monoclinic RbBaNbSe4 [#11] was studied in r2SCAN+rVV10, where its density-of-states mass of conduction electrons equals 1.7 mₑ, its effective density of states in the conduction band at room temperature equals 5.5e+19 cm⁻³, its energy difference between the first and second conduction bands equals 0.23 eV, its effective mass (holes) equals 1.3 mₑ, its mh* (DOS) equals 3.4 mₑ and its effective density of states at the valence band edge at room temperature equals 1.5e+20 cm⁻³.